First-principles data

When V6PtSi (Pm-3) is calculated with DFT (r2SCAN), the interband imaginary permittivity ε″ at 0.5 eV is 71, the interband imaginary permittivity ε″ at 0.75 eV is 48, the interband imaginary permittivity ε″ at 1 eV is 53, the interband imaginary permittivity ε″ at 1.25 eV is 61, the interband imaginary permittivity ε″ at 1.5 eV is 54 and the interband imaginary permittivity ε″ at 2 eV is 35.
We ran r2SCAN+rVV10 on K2InTe2 (Cmc2_1, orthorhombic) and found that its interband imaginary permittivity ε″ at 0.5 eV is 0.13, its interband imaginary permittivity ε″ at 0.75 eV is 0.00, its interband imaginary permittivity ε″ at 1 eV is 0.00, its interband imaginary permittivity ε″ at 1.25 eV is 0.00, its interband imaginary permittivity ε″ at 1.5 eV is 0.22 and its interband imaginary permittivity ε″ at 2 eV is 1.8.
When CrFeB3 (Cmcm, orthorhombic) is calculated with DFT (r2SCAN), the interband imaginary permittivity ε″ at 3 eV is 15 and the interband imaginary permittivity ε″ at 5 eV is 11.
We ran DFT (r2SCAN) on Pt2CuAu (R-3m, rhombohedral) and found that its interband imaginary permittivity ε″ at 3 eV is 9.5 and its interband imaginary permittivity ε″ at 5 eV is 4.9.
We ran DFT (r2SCAN) on Y2ZrIr3 (P6_3/mmc, hexagonal) and found that its interband imaginary permittivity ε″ at 0.5 eV is 79, its interband imaginary permittivity ε″ at 0.75 eV is 46, its interband imaginary permittivity ε″ at 1 eV is 27, its interband imaginary permittivity ε″ at 1.25 eV is 29, its interband imaginary permittivity ε″ at 1.5 eV is 28 and its interband imaginary permittivity ε″ at 2 eV is 23.
We ran DFT (r2SCAN) on Ca3AgZn3 (C2/m) and found that its interband imaginary permittivity ε″ at 0.5 eV is 93, its interband imaginary permittivity ε″ at 0.75 eV is 52, its interband imaginary permittivity ε″ at 1 eV is 30, its interband imaginary permittivity ε″ at 1.25 eV is 23, its interband imaginary permittivity ε″ at 1.5 eV is 16 and its interband imaginary permittivity ε″ at 2 eV is 8.7.
When InTaSe2 (P-6m2, hexagonal) is calculated with DFT (r2SCAN), the interband imaginary permittivity ε″ at 0.5 eV is 33, the interband imaginary permittivity ε″ at 0.75 eV is 24, the interband imaginary permittivity ε″ at 1 eV is 20, the interband imaginary permittivity ε″ at 1.25 eV is 13, the interband imaginary permittivity ε″ at 1.5 eV is 15 and the interband imaginary permittivity ε″ at 2 eV is 7.2.
When Sc4BiSbTe2 (P2/m, monoclinic) is calculated with r2SCAN+rVV10, the interband imaginary permittivity ε″ at 0.5 eV is 5.0, the interband imaginary permittivity ε″ at 0.75 eV is 3.9, the interband imaginary permittivity ε″ at 1 eV is 5.3, the interband imaginary permittivity ε″ at 1.25 eV is 7.4, the interband imaginary permittivity ε″ at 1.5 eV is 8.1 and the interband imaginary permittivity ε″ at 2 eV is 9.0.
We ran DFT (r2SCAN) on LaIrZn2Al (Imm2, orthorhombic) and found that its interband imaginary permittivity ε″ at 0.5 eV is 75, its interband imaginary permittivity ε″ at 0.75 eV is 71, its interband imaginary permittivity ε″ at 1 eV is 54, its interband imaginary permittivity ε″ at 1.25 eV is 34, its interband imaginary permittivity ε″ at 1.5 eV is 23 and its interband imaginary permittivity ε″ at 2 eV is 13.
When Sr3ZnGa (Cmcm, orthorhombic) is calculated with r2SCAN+rVV10, the interband imaginary permittivity ε″ at 0.5 eV is 76, the interband imaginary permittivity ε″ at 0.75 eV is 53, the interband imaginary permittivity ε″ at 1 eV is 29, the interband imaginary permittivity ε″ at 1.25 eV is 19, the interband imaginary permittivity ε″ at 1.5 eV is 17 and the interband imaginary permittivity ε″ at 2 eV is 11.
When LaMg2Bi2 (Cmcm, orthorhombic) is calculated with r2SCAN+rVV10, the interband imaginary permittivity ε″ at 0.5 eV is 37, the interband imaginary permittivity ε″ at 0.75 eV is 28, the interband imaginary permittivity ε″ at 1 eV is 20, the interband imaginary permittivity ε″ at 1.25 eV is 18, the interband imaginary permittivity ε″ at 1.5 eV is 19 and the interband imaginary permittivity ε″ at 2 eV is 24.
We ran DFT (r2SCAN) on LaNi2Zn4 (P42/mnm) and found that its interband imaginary permittivity ε″ at 0.5 eV is 64, its interband imaginary permittivity ε″ at 0.75 eV is 44, its interband imaginary permittivity ε″ at 1 eV is 36, its interband imaginary permittivity ε″ at 1.25 eV is 27, its interband imaginary permittivity ε″ at 1.5 eV is 27 and its interband imaginary permittivity ε″ at 2 eV is 21.
We ran DFT (r2SCAN) on HfZrFeIr (F-43m, cubic) and found that its interband imaginary permittivity ε″ at 3 eV is 16 and its interband imaginary permittivity ε″ at 5 eV is 12.
When MgAu6Ge2 (C2/m, monoclinic) is calculated with DFT (r2SCAN), the interband imaginary permittivity ε″ at 0.5 eV is 94, the interband imaginary permittivity ε″ at 0.75 eV is 57, the interband imaginary permittivity ε″ at 1 eV is 44, the interband imaginary permittivity ε″ at 1.25 eV is 35, the interband imaginary permittivity ε″ at 1.5 eV is 27 and the interband imaginary permittivity ε″ at 2 eV is 18.
When Mg2Rh2Ge (Immm, orthorhombic) is calculated with DFT (r2SCAN), the interband imaginary permittivity ε″ at 0.5 eV is 32, the interband imaginary permittivity ε″ at 0.75 eV is 10, the interband imaginary permittivity ε″ at 1 eV is 11, the interband imaginary permittivity ε″ at 1.25 eV is 11, the interband imaginary permittivity ε″ at 1.5 eV is 10 and the interband imaginary permittivity ε″ at 2 eV is 9.8.
When NdRhSi3 (I4mm) is calculated with DFT (r2SCAN), the interband imaginary permittivity ε″ at 0.5 eV is 36, the interband imaginary permittivity ε″ at 0.75 eV is 37, the interband imaginary permittivity ε″ at 1 eV is 30, the interband imaginary permittivity ε″ at 1.25 eV is 28, the interband imaginary permittivity ε″ at 1.5 eV is 31 and the interband imaginary permittivity ε″ at 2 eV is 24.